Task: estimate the r²SCAN result for rhombohedral Sr$_3$ZnPdO$_6$ (space group R$\bar{3}$c, No. 167).
Answer: vibrational entropy (50 K) 16 J/(mol K), vibrational entropy (100 K) 69 J/(mol K), vibrational entropy (200 K) 175 J/(mol K), vibrational entropy (298 K) 260 J/(mol K), vibrational entropy (600 K) 432 J/(mol K) and vibrational entropy (1000 K) 569 J/(mol K)

Task: estimate the r²SCAN result for orthorhombic TaCoNiPt (space group Pmmm, No. 47).
Answer: cohesive energy 6.15 eV/atom, states at Fermi level 0.18 per eV per atom, unenhanced Sommerfeld coefficient 1.72 mJ/(mol K²), density 15.53 g/cm³ and formation energy with spin-orbit coupling -0.398 eV/atom

Task: estimate the r²SCAN result for rhombohedral LaIrZn$_2$ (space group R3m, No. 160).
Answer: energy above hull 76 meV/atom, cohesive energy 4.00 eV/atom, states at Fermi level 0.62 per eV per atom, unenhanced Sommerfeld coefficient 5.88 mJ/(mol K²), density 9.23 g/cm³ and formation energy with spin-orbit coupling -0.486 eV/atom

Q: What does r²SCAN give for Au6Zn2In (space group C2/m)?
A: The energy above hull is 32 meV/atom, the cohesive energy is 3.03 eV/atom, the states at Fermi level is 0.27 per eV per atom, the unenhanced Sommerfeld coefficient is 5.85 mJ/(mol K²), the density is 15.01 g/cm³ and the formation energy with spin-orbit coupling is -0.158 eV/atom.

Q: What does r2SCAN+rVV10 give for orthorhombic Ba$_3$PtS$_2$ (space group Immm, No. 71)?
A: The vibrational entropy (50 K) is 48.0 J/(mol K), the vibrational entropy (100 K) is 115.8 J/(mol K), the vibrational entropy (200 K) is 207.0 J/(mol K), the vibrational entropy (298 K) is 264.0 J/(mol K), the vibrational entropy (600 K) is 367.2 J/(mol K) and the vibrational entropy (1000 K) is 443.4 J/(mol K).

Task: estimate the r²SCAN result for Y8Ru3Pt2 (space group Cmmm).
Answer: energy above hull 23 meV/atom, cohesive energy 5.48 eV/atom, states at Fermi level 0.52 per eV per atom, unenhanced Sommerfeld coefficient 16.0 mJ/(mol K²), density 7.34 g/cm³ and formation energy with spin-orbit coupling -0.614 eV/atom

Q: What does r²SCAN give for Ba4PdTi2O10 (space group Cmce)?
A: The isochoric heat capacity (50 K) is 80 J/(mol K), the isochoric heat capacity (100 K) is 172 J/(mol K), the isochoric heat capacity (200 K) is 287 J/(mol K), the isochoric heat capacity (298 K) is 343 J/(mol K), the isochoric heat capacity (600 K) is 400 J/(mol K) and the isochoric heat capacity (1000 K) is 415 J/(mol K).

Task: estimate the r²SCAN result for Sc4InSbO (space group Cmcm).
Answer: energy above hull 73 meV/atom, cohesive energy 4.83 eV/atom, states at Fermi level 0.53 per eV per atom, unenhanced Sommerfeld coefficient 8.82 mJ/(mol K²), density 5.08 g/cm³ and formation energy with spin-orbit coupling -1.413 eV/atom

Task: estimate the r2SCAN, harmonic result for rhombohedral Li$_2$Zr$_3$N$_4$ (space group R$\bar{3}$m, No. 166).
Answer: ratio of the lowest phonon gap's upper edge to its lower (1 if there is no gap) by r2SCAN 1, zero-point energy by r2SCAN 69.4 meV per atom and vibrational entropy at 298 K by r2SCAN 151.2 J/(mol K)

Q: What does PBEsol+DMFT give for tetragonal Ti$_4$MnCu$_3$ (space group P4/mmm, No. 123)?
A: The electronic heat capacity coefficient γ is 37.168 mJ/(mol K²).

Q: What does r2SCAN+U give for orthorhombic ZnFeRhO$_4$ (space group Imma, No. 74)?
A: The vibrational entropy (50 K) is 5.6 J/(mol K), the vibrational entropy (100 K) is 26.6 J/(mol K), the vibrational entropy (200 K) is 77.7 J/(mol K), the vibrational entropy (298 K) is 124.6 J/(mol K), the vibrational entropy (600 K) is 229.6 J/(mol K) and the vibrational entropy (1000 K) is 314.3 J/(mol K).

Task: estimate the r²SCAN result for Cu2Ag5 (space group I4/mmm).
Answer: energy above hull 72 meV/atom, cohesive energy 3.09 eV/atom, states at Fermi level 0.27 per eV per atom, unenhanced Sommerfeld coefficient 4.48 mJ/(mol K²) and density 10.11 g/cm³

Q: What does PBEsol+DMFT give for the (101) face of tetragonal Y$_2$ScRh$_3$ (space group P4/mmm, No. 123) (9.4 Å slab)?
A: The electronic heat capacity coefficient γ is 9.126 mJ/(mol K²).

Task: estimate the r²SCAN result for monoclinic Sr$_4$GeN$_4$ (space group P2$_1$/c, No. 14).
Answer: vibrational entropy (50 K) 22.5 J/(mol K), vibrational entropy (100 K) 72.9 J/(mol K), vibrational entropy (200 K) 166.5 J/(mol K), vibrational entropy (298 K) 237.6 J/(mol K), vibrational entropy (600 K) 380.7 J/(mol K) and vibrational entropy (1000 K) 491.4 J/(mol K)

Task: estimate the r²SCAN result for Ni4Zn3In (space group R-3m).
Answer: energy above hull 62 meV/atom, cohesive energy 3.36 eV/atom, states at Fermi level 0.59 per eV per atom, unenhanced Sommerfeld coefficient 11.04 mJ/(mol K²) and density 9.06 g/cm³

Task: estimate the r²SCAN result for trigonal CaLaAu$_2$Zn$_2$ (space group P$\bar{3}$m1, No. 164).
Answer: energy above hull 18 meV/atom, cohesive energy 3.31 eV/atom, states at Fermi level 0.61 per eV per atom, unenhanced Sommerfeld coefficient 8.64 mJ/(mol K²), density 8.60 g/cm³ and formation energy with spin-orbit coupling -0.695 eV/atom

Task: estimate the r²SCAN result for orthorhombic Ti$_2$VRh$_5$ (space group Pbam, No. 55).
Answer: energy above hull 0.0 meV/atom, cohesive energy 5.87 eV/atom, states at Fermi level 0.53 per eV per atom, unenhanced Sommerfeld coefficient 10.08 mJ/(mol K²) and density 9.75 g/cm³

Q: What does r²SCAN give for tetragonal Hf$_3$TiZn$_4$ (space group P4/mmm, No. 123)?
A: The energy above hull is 20 meV/atom, the cohesive energy is 3.94 eV/atom, the states at Fermi level is 0.23 per eV per atom, the unenhanced Sommerfeld coefficient is 4.32 mJ/(mol K²), the density is 10.3 g/cm³ and the formation energy with spin-orbit coupling is -0.232 eV/atom.

Task: estimate the r²SCAN result for Sr2NiSn2 (space group C2/m).
Answer: energy above hull 85 meV/atom, cohesive energy 3.50 eV/atom, states at Fermi level 0.63 per eV per atom, unenhanced Sommerfeld coefficient 7.40 mJ/(mol K²), density 5.59 g/cm³ and formation energy with spin-orbit coupling -0.553 eV/atom

Task: estimate the r²SCAN result for cubic Ti$_2$CrPt (space group Fm$\bar{3}$m, No. 225).
Answer: energy above hull 92 meV/atom, cohesive energy 5.15 eV/atom, states at Fermi level 0.22 per eV per atom, unenhanced Sommerfeld coefficient 2.08 mJ/(mol K²), density 9.83 g/cm³ and formation energy with spin-orbit coupling -0.522 eV/atom

Q: What does r2SCAN+DMFT at 600 K with a fixed double counting give for rhombohedral ZrTiMn$_3$Ni (space group R3m, No. 160) (double counting: fixed, bands: r2scan, kelvin: 600)?
A: The magnetic ions' share of the states at the poorer edge of the gap by DMFT, taken as 0 if there is no gap or a wide band sets it is 0.00 % and the electronic heat capacity coefficient by DMFT is 45.0 mJ/(mol K²).

Task: estimate the r²SCAN result for triclinic Ag$_3$(AsF$_6$)F$_6$ (space group P$\bar{1}$, No. 2).
Answer: vibrational entropy (50 K) 67 J/(mol K), vibrational entropy (100 K) 162 J/(mol K), vibrational entropy (200 K) 323 J/(mol K), vibrational entropy (298 K) 446 J/(mol K), vibrational entropy (600 K) 698 J/(mol K) and vibrational entropy (1000 K) 894 J/(mol K)

Task: estimate the r²SCAN result for CuSn with Al on 3 of 10 Sn sites (remark: it fails the test of stability).
Answer: volume change on forming from the elements -1.71 %, heat of formation -0.0404 eV/atom and energy above competing phases 0.0885 eV/atom

Task: estimate the r²SCAN result for CoPt9Al2 (space group P4/mmm).
Answer: energy above hull 18 meV/atom, cohesive energy 5.77 eV/atom, states at Fermi level 0.69 per eV per atom, unenhanced Sommerfeld coefficient 19.4 mJ/(mol K²), density 17.65 g/cm³ and formation energy with spin-orbit coupling -0.491 eV/atom

Task: estimate the r²SCAN result for cubic La$_2$CoGa$_6$ (space group Fm$\bar{3}$m, No. 225).
Answer: energy above hull 69 meV/atom, cohesive energy 3.85 eV/atom, states at Fermi level 0.34 per eV per atom, unenhanced Sommerfeld coefficient 7.20 mJ/(mol K²) and density 7.15 g/cm³

Q: What does PBEsol+DMFT give for the (0001) surface of MgNi3 (space group P63/mmc) (4.1 Å film)?
A: The electronic heat capacity coefficient γ is 62.28 mJ/(mol K²).

Q: What does PBEsol+DMFT give for hexagonal VCrGaC (space group P6$_3$mc, No. 186)?
A: The electronic heat capacity coefficient γ is 9.324 mJ/(mol K²).

Q: What does r²SCAN give for orthorhombic TmCuS$_2$ (space group Pnma, No. 62)?
A: The vibrational entropy (50 K) is 18.0 J/(mol K), the vibrational entropy (100 K) is 49.6 J/(mol K), the vibrational entropy (200 K) is 100.8 J/(mol K), the vibrational entropy (298 K) is 136.4 J/(mol K), the vibrational entropy (600 K) is 203.2 J/(mol K) and the vibrational entropy (1000 K) is 253.6 J/(mol K).

Q: What does r²SCAN give for cubic YMgRhIr (space group F$\bar{4}$3m, No. 216)?
A: The energy above hull is 77 meV/atom, the cohesive energy is 5.24 eV/atom, the states at Fermi level is 0.46 per eV per atom, the unenhanced Sommerfeld coefficient is 4.32 mJ/(mol K²), the density is 9.71 g/cm³ and the formation energy with spin-orbit coupling is -0.618 eV/atom.

Q: What does r2SCAN+rVV10 give for orthorhombic BaAm$_2$S$_4$ (space group Pnma, No. 62)?
A: The energy above hull is 1 meV/atom, the cohesive energy is 5.00 eV/atom, the states at Fermi level is 0.51 per eV per atom, the unenhanced Sommerfeld coefficient is 8.40 mJ/(mol K²), the density is 6.79 g/cm³ and the formation energy with spin-orbit coupling is -2.206 eV/atom.

Task: estimate the r²SCAN result for tetragonal TiSe (space group P4/mmm, No. 123).
Answer: mean linear thermal expansion coefficient at 300 K 17.73 10⁻⁶/K, mean Grüneisen parameter at 300 K 2.695, heat capacity at constant pressure at 300 K 50.28 J/(mol K) and entropy at 298.15 K 68.42 J/(mol K)

Q: What does r2SCAN+rVV10 give for amorphous 66.7HfO$_2$·11.1Al$_2$O$_3$·15.6ZrO$_2$·6.7SiO$_2$ (remark: a learned potential made the glass)?
A: The vibrational entropy at 300 K is 2.21 k_B per atom and the zero-point energy is 74.0 meV/atom.